Sc3FeAl3Sn2 (space group #189), 119Sn Mössbauer spectroscopy
functional: DFT-r2SCAN
isomer shift against CaSnO3 or SnO2 (Sn): 1.74 mm/s
quadrupole splitting (Sn): 0.68 mm/s
field gradient Vzz (Sn): -8.15 ×10²¹ V/m²
field gradient's asymmetry (Sn): 0.00